First-principles data

| compound | space group | case | method | remark | lattice thermal conductivity along b at 300 K by the Boltzmann equation in a learned potential [W/(m K)] | lattice thermal conductivity along c at 300 K by the Boltzmann equation in a learned potential [W/(m K)] |
|---|---|---|---|---|---|---|
| hexagonal NaMoO2 | P63/mmc | temperature: 300 | Boltzmann equation in PET-OMat, on a structure that the potential relaxed and DFT didn't | without scattering by spins | 19.30 | 2.95 |